At the DFT (r2SCAN) level, monoclinic IrSiP₃ (space group Pc) shows a net moment of 0.00 μB/formula unit.

According to hybrid DFT (HSE06), rhombohedral Gd₈W₉Mo₃O₄₈ (space group R3) (remark: the magnetic order is undecided) has a net moment of 0.00 μB/formula unit.

At the DFT-PBE level, CsCa4Bi3 (space group P4/mmm) shows a net moment of 0.00 μB/formula unit.

According to BEEF-vdW, V3Te4 (space group C2/m) (remark: other calculations of this phase find no net moment) has a net moment of 2.10 μB/formula unit.

According to DFT (r2SCAN), tetragonal Fe₆Sc₂N (space group P4/mmm) (remark: another spin order may be lower) has a net moment of 12.06 μB/formula unit.

At the DFT (r2SCAN) level, Mn2RuRh9 (space group P4/mmm) shows a net moment of 0.00 μB/formula unit.

According to DFT (r2SCAN), orthorhombic FeIr₃ (space group Fmmm) (remark: another spin order may be lower) has a net moment of 3.54 μB/formula unit.

According to vdW-DF-cx, rhombohedral GaS (gallium monosulfide) (space group R3̄m) has a net moment of 0.00 μB/formula unit.

According to DFT-PBEsol, cubic Ba₂HfSnO₆ (space group Fm3̄m) has a net moment of 0.00 μB/formula unit.

At the DFT (r2SCAN) level, tetragonal YNpSb₂ (space group P4/mmm) (remark: another spin order may be lower) shows a net moment of 3.94 μB/formula unit.

According to hybrid DFT (HSE06), Co5InRhNi (space group Pm) (remark: another spin order may be lower) has a net moment of 11.01 μB/formula unit.

According to DFT (r2SCAN), tetragonal Re₂BeAlSi₂ (space group P4mm) has a net moment of 0.79 μB/formula unit.